Computed values

Q: What does rev-vdW-DF2 give for SbSiSeS2 [P-1]?
A: The formation energy from the elements is -0.39 eV/atom.

Task: estimate the r2SCAN result for LiNbO3-type ZnTiO3 [R3c].
Answer: electronic part of the relative permittivity at the r²SCAN level 5.52

Task: estimate the PBEsol result for Na₅SbS₄Br₂ [Amm2].
Answer: V/N 26.9 Å³/atom

Task: estimate the PET-OMat-S (machine-learned potential) result for ordered YScAl₀.₅In₀.₅N₃ [Cm].
Answer: modulus of rigidity (Hill average) 104.3 GPa, VRH-averaged elastic modulus E 253.9 GPa, highest Γ-point phonon frequency of the simulation cell 627.4 1/cm, ΔE_mix vs. C2/m Y₂Sc₃InN₆ and C2/m Y₂Al₃InN₆ 37.06 meV atom⁻¹, Voigt-Reuss-Hill Poisson ratio ν_VRH 0.218 and polycrystalline longitudinal sound velocity 7.259 km s⁻¹